Simulation summary

compound	symmetry	theory	result
ScOs2	P63/mmc	r²SCAN+rVV10	cell volume (12 atoms) 196.7 Å³
rhombohedral HgCdSTe	No. 160	Stillinger-Weber (force field)	cell volume (hexagonal axes) 697.9 Å³; number of formula units Z 6
orthorhombic CsBaTi5NbSb8	No. 42	r²SCAN+rVV10	cell volume (64 atoms) 1628 Å³
Gd3YO6	R-3	DFT-r2SCAN	cell volume (hexagonal axes, Z = 6) 934.2 Å³
tetragonal Cu2MgGeTe4	No. 121	r²SCAN+rVV10	cell volume (16 atoms) 448.3 Å³; volume per atom 28.02 Å³
tetragonal InGaAsBi	No. 115	DFT-PBEsol	cell volume (Z = 2) 238.6 Å³; volume per atom 29.82 Å³
tetragonal ordered Zr0.5Ti0.5NiSi	No. 115	DFT-r2SCAN	cell volume 91.35 Å³; number of atoms in the cell 6
cubic Nd2V2O7	No. 227	PET-OMat-S (machine-learned potential)	cell volume (88 atoms) 1106 Å³; volume per atom 12.57 Å³
monoclinic Sc3BN4	No. 6	DFT-PBEsol	cell volume 190.9 Å³; number of formula units Z 2
GdAg2Si2	I4/mmm	DFT-r2SCAN	cell volume 185.7 Å³; number of atoms in the cell 10; volume per atom 18.57 Å³
triclinic C4P2F12	No. 2	r²SCAN+rVV10	cell volume (18 atoms) 231.8 Å³
Ba2In2Si3O10S	Pca21	DFT-r2SCAN	cell volume (Z = 4) 1081 Å³
orthorhombic VNiIrPt	No. 47	DFT-PBEsol	cell volume (Z = 1) 52.09 Å³
TaNi2	Fd-3m	DFT-HSE06	cell volume (Z = 8) 302.4 Å³
orthorhombic Ag3Sn	-	MACE-MPA-0 (machine-learned potential)	cell volume 155.8 Å³; number of atoms in the cell 8
tetragonal Sc4Sb2PSe	No. 123	MS-PBEl	cell volume (8 atoms) 182.7 Å³
rhombohedral ordered Hf0.8Ti0.2C	No. 166	PET-OMat-S (machine-learned potential)	cell volume (hexagonal axes, 30 atoms) 362.3 Å³; volume per atom 12.08 Å³
tetragonal Rh5Pt4	No. 139	DFT-r2SCAN	cell volume (18 atoms) 259.4 Å³; volume per atom 14.41 Å³
Mn3Sb	Pm-3m	SevenNet-l3i5 (machine-learned potential)	cell volume (4 atoms) 55.42 Å³
In3AlAs4	P-43m	r²SCAN+rVV10	cell volume (8 atoms) 213.0 Å³; volume per atom 26.63 Å³
hexagonal Y2LuScO6	No. 187	r²SCAN+D3(BJ)-ATM	cell volume (Z = 1) 139.9 Å³
pyrochlore Sc2Si2O7	Fd-3m	DFT-r2SCAN	cell volume 800.8 Å³; number of atoms in the cell 88
trigonal BaPb2F6	No. 164	DFT-r2SCAN	cell volume 163.0 Å³; number of formula units Z 1
rhombohedral Ni4Pt3	No. 166	DFT-r2SCAN	cell volume (hexagonal axes, 21 atoms) 273.4 Å³; volume per atom 13.02 Å³
tetragonal Ca3MgCdAl	No. 139	DFT-HSE06	cell volume (Z = 4) 683.8 Å³
α-N	No. 205	rVV10	cell volume 157.9 Å³; number of atoms in the cell 8
rhombohedral BiGaO3	No. 161	DFT-HSE06	cell volume (hexagonal axes) 366.0 Å³; number of atoms in the cell 30
orthorhombic Sc6ZnAl5	No. 65	r²SCAN+D3(BJ)	cell volume 449.0 Å³; number of formula units Z 2
cubic PtMg2	No. 225	MACE-MPA-0 (machine-learned potential)	cell volume 244.8 Å³; number of atoms in the cell 12; volume per atom 20.40 Å³
NaBaAgSnS4	I-4	DFT-PBEsol	cell volume 398.7 Å³; number of formula units Z 2
rhombohedral MgZrO3	No. 161	SevenNet-0+D3(BJ) (machine-learned potential)	cell volume (hexagonal axes, 30 atoms) 350.2 Å³
orthorhombic PaH2Te	No. 59	DFT-r2SCAN	cell volume (8 atoms) 124.7 Å³; volume per atom 15.59 Å³